Calculations on Hf4ZrTiN6 in C2/m, no. 12 with WC yield a unit-cell volume of 270.1 Å³ and a number of formula units Z of 2.

With r2SCAN, we obtain for rock-salt YN in Fm-3m a conventional cell volume of 117.4 Å³, a number of atoms in the cell of 8 and a volume per atom of 14.67 Å³.